Computed values

Compound, Space group, Case, Functional, Remark, Result
Ni4Nb2O9, Pbcn, -, r2SCAN+U, -, E_f -2.07 eV atom⁻¹
YAlF6, Fm-3m, -, hybrid DFT (HSE06), -, E_f -4.06 eV atom⁻¹
Fe4Pt2Pd3 (001), C2/m, 15.3 Å film, DFT-PBEsol, -, surface energy 2.13 J m-2
Y10PtAl3, P63/mmc, -, DFT (r2SCAN), -, Y 4d orbital occupancy per atom 2.0; DOS-weighted average of E − EF over occupied Y 4d states -1.33 eV; Pt 5d orbital occupancy per atom 8.9; DOS-weighted average of E − EF over occupied Pt 5d states -3.98 eV; Al 3p orbital occupancy per atom 2.5; DOS-weighted average of E − EF over occupied Al 3p states -1.73 eV
V3OI7, P3m1, -, hybrid DFT (HSE06), -, theoretical direct band gap 1.26 eV
La5YTe6, C2/m, -, r2SCAN+rVV10, -, Y–Te nearest-neighbor distance 3.10 Å; La–Te nearest-neighbor distance 3.21 Å
Ba4YBi2TaO12, P2/m, -, hybrid DFT (HSE06), -, theoretical direct band gap 2.19 eV
CsAsCl4, P21/c, -, DFT (r2SCAN), -, net magnetic moment μ 0.00 μ_B/atom
Y2Pd2Si3, Cmcm, -, DFT (r2SCAN), "metallic, and in good metals electrons carry most of the heat", bulk/shear modulus ratio 1.63; vl 6.03 km/s; transverse wave speed cT 3.50 km/s; average sound speed v_avg 3.88 km/s; Debye temp. 441 K; minimum phonon thermal conductivity 1.1 W/m-K
V2Fe2Co2GeSi, P-4m2, -, DFT (r2SCAN), -, E_f -0.30 eV atom⁻¹
TbOAt, P4/nmm, -, r2SCAN+rVV10, 4f levels left out, hull distance 0.0 meV atom⁻¹; theoretical density 8.56 g/cc; ΔHf (incl. SOC) -2.863 eV atom⁻¹
tetragonal AlInP2(001) [zincblende (100)] with a tetragonal PaAs2(001) overlayer, -, -, r2SCAN+rVV10, this method failed a lab check: work of separation, interfacial work of separation 1.30 J m-2
La5Al2 (201), C2/c, -, DFT (r2SCAN), -, work function Φ 3.07 eV
AgZn8, I4/mmm, -, DFT (r2SCAN), -, Ag-site Vzz 0.55 ×10²¹ V/m²; quadrupole asymmetry parameter for silver 0.00
Ba2NdMoO6, C2/m, -, r2SCAN+U, has imaginary modes, frequency of the most unstable phonon mode -22 cm⁻¹; ω_max 780 cm⁻¹
Nb4As3Se, P-6m2, spin-orbit: if heavy, "phonons alone in r2SCAN, at 300 K", -, "phonon-limited electrical resistivity at 300 K (r2SCAN, including any spin-orbit correction) 24.60 μΩ·cm; conduction-electron mean free path at 300 K calculated with r2SCAN plus any correction for spin-orbit interaction 10.4 nm"